{"formula": "Sc3AuGa5", "sg": "P-62m", "xc": "r2SCAN meta-GGA", "remark": "metallic, and in good metals electrons carry most of the heat", "Pugh's ratio B/G": 1.60, "P-wave velocity VP [km/s]": 5.14, "speed of sound (transverse waves) [km/s]": 3.00, "average elastic wave velocity vm [km/s]": 3.33, "Debye temperature TD [K]": 380, "glass limit of κ_lat [W/mK]": 0.91}